Computed values

## ReGaSi [P4/nmm, #129]
r²SCAN results
E_form: -0.3 eV/atom

## anglesite (PbSO4) [Pnma]
r2SCAN0 results
E_form: -1.6 eV/atom
experiment: formation enthalpy -219.9 kcal/mol (BaSO4 type, 298 K)

## Ti2TaGe3 [P2/m, #10]
GGA-PBEsol results
E_form: -0.3 eV/atom

## Sr2NiO2F2 [I4/mmm, #139]
r²SCAN results
E_form: -2.9 eV/atom

## K2CaPuO6 [Fm-3m, #225]
r²SCAN results
E_form: -2.4 eV/atom

## C15H15FN2O2 [P-1, #2]
r2SCAN+rVV10 results
E_form: -0.2 eV/atom

## Zn3GaN4 [P-43m, #215]
RPA@r2SCAN results
E_form: 0.4 eV/atom

## LaYGa2Al2 [P-3m1, #164]
r²SCAN results
E_form: -0.7 eV/atom

## YScAu4Ga2 [R-3m, #166]
r²SCAN results
E_form: -0.7 eV/atom

## ZrMnCoPb [F-43m]
RPA@PBEsol results
remark: not the ground state; doubtful: it includes the strain energy of another functional's geometry
E_form: 0.0 eV/atom

## VSi4C5 [P3m1, #156]
r²SCAN results
E_form: -0.2 eV/atom

## In6SbAs5 [Cm, #8]
MACE-MPA-0 (machine-learned potential) results
E_form: -0.1 eV/atom

## Re2Al [I4/mmm]
PET-OMat (a learned potential that was trained on PBE), at its own relaxed structure and not DFT's results
E_form: -0.3 eV/atom

## YAu2InGa [P4/nmm, #129]
r²SCAN results
E_form: -0.6 eV/atom

## rhombohedral chromium(III) sulfide
r²SCAN results
E_form: -1.0 eV/atom
experiment: Cr2S3 (phase not stated): formation enthalpy -432.3 kJ/mol (298.15 K)

## ZnAl2SnN4 [Pm, #6]
HSE results
E_form: -0.7 eV/atom

## K2ZrW3O12 [R-3m]
r²SCAN results
E_form: -2.6 eV/atom

## Mn2Co3Si2 [Immm, #71]
r²SCAN results
E_form: -0.3 eV/atom

## Zn2OTe [P-4m2]
r2SCAN+rVV10 results
E_form: -0.8 eV/atom

## CoFeVO5 [Cmc2_1, #36]
r2SCAN+U results
E_form: -1.9 eV/atom

## Ge4SSe3 [P2_1/m, #11], two-dimensional (2D) nanosheet, 1L
DFT-LDA results
remark: doubtful: it includes the strain energy of another functional's geometry
E_form: -0.1 eV/atom

## ScNi2In [Fm-3m, #225]
GGA-PBEsol results
E_form: -0.5 eV/atom

## Ga2GeCl8 [C2/m, #12]
r2SCAN+rVV10 results
E_form: -1.2 eV/atom

## C11H9N3O [P-1, #2]
r2SCAN+rVV10 results
E_form: -0.1 eV/atom